DFT results

1. Si3BN5 in P-3: r2SCAN unit cell volume (Z = 6) 555.1 Å³
2. NiGa2 in P-3m1: PBE unit cell volume (3 atoms) 44.27 Å³, volume per atom 14.76 Å³
3. La4Au6CuAgAl8 in I-42m: r²SCAN+SOC unit cell volume 818.3 Å³, number of atoms in the cell 40
4. InAlS2 in C2/c: r2SCAN cell volume (16 atoms) 396.3 Å³, volume per atom 24.77 Å³
5. Ca4GaSn3 in Pmm2: r²SCAN+rVV10 cell volume 231.8 Å³, number of atoms in the cell 8
6. Ba3V4O13 in C2/c: r²SCAN0 cell volume V 1335 Å³, number of formula units Z 4, volume per atom 16.69 Å³
7. LaCuO3 in Ama2: SevenNet-l3i5 (machine-learned potential) cell volume V (20 atoms) 283.3 Å³
8. SrAg2Si2 in I4/mmm: PBE unit cell volume (Z = 2) 205.3 Å³, volume per atom 20.53 Å³
9. Ir2ZnAl in P4/mmm: r2SCAN cell volume V (Z = 1) 54.01 Å³
10. KBiTi2O6 in P3: HSE06 volume of the conventional unit cell 164.2 Å³, number of atoms in the cell 10, volume per atom 16.42 Å³
11. BiSbS3 in C2: LDA (remark: doubtful: it relaxed to a cell whose proportions differ from the given one's by over 8%) volume of the conventional unit cell 467.4 Å³, number of atoms in the cell 20
12. TaNb in Pmm2: HISS unit cell volume 144.0 Å³, number of formula units Z 4
13. Ni3AlTe4 in I-42m: PBEsol cell volume V (16 atoms) 382.1 Å³
14. MgZnO2 in Cm: MACE-MPA-0 (machine-learned potential) volume of the unit cell 98.07 Å³, number of formula units Z 2, volume per atom 12.26 Å³
15. Eu2Y2Se5 in P2_1/c: r2SCAN unit-cell volume (Z = 8) 2130 Å³
16. CaLaGaGe in Amm2: r2SCAN conventional cell volume (8 atoms) 211.9 Å³
17. SrYKSe3 in Cmcm: PET-OMAD-S (machine-learned potential) (remark: doubtful: the cell's symmetry or starting geometry may have kept it from a lower structure) unit-cell volume 1268 Å³, number of formula units Z 4
18. tin(II) chloride fluoride in P4/nmm: r²SCAN+rVV10 conventional cell volume (Z = 2) 115.7 Å³
19. La4YLiS8 in I-4: PBEsol unit cell volume (28 atoms) 614.0 Å³
20. CoRhFeGa in Pmmm: PBEsol unit-cell volume 49.30 Å³, number of formula units Z 1, volume per atom 12.32 Å³
21. MgAuCuGa in F-43m: r2SCAN unit-cell volume (Z = 4) 246.4 Å³
22. Ga3AsP3H3 in Cmc2_1: HSEsol unit cell volume (40 atoms) 684.8 Å³, volume per atom 17.12 Å³
23. La2IrPt in P2_1/m: r2SCAN unit cell volume (8 atoms) 197.1 Å³
24. silver(I) carbonate in C2/m: optB86b-vdW volume of the conventional unit cell (24 atoms) 305.0 Å³
25. ZrSnTe3 in P21/m: HSE06 unit cell volume (Z = 2) 354.8 Å³
26. Sr2CuAuIn4 in Amm2: WC unit cell volume (16 atoms) 389.9 Å³
27. Ba3PbZr2O9 in P-3m1: HSE06 unit cell volume (Z = 1) 224.4 Å³
28. hafnia in Pbcn: r2SCAN unit-cell volume (12 atoms) 147.0 Å³
29. Cs2CaGeCl6 in Fm-3m: r²SCAN+rVV10 unit cell volume 1204 Å³, number of atoms in the cell 40, volume per atom 30.09 Å³
30. RbCu2TaSe4 in Ama2: r²SCAN+rVV10 cell volume V 831.7 Å³, number of atoms in the cell 32
31. Li3AsSe4 in I-42m: r²SCANh cell volume 381.0 Å³, number of atoms in the cell 16, volume per atom 23.81 Å³
32. ZrTi2WC4 in C2/m: BEEF-vdW unit-cell volume 174.4 Å³, number of formula units Z 2, volume per atom 10.90 Å³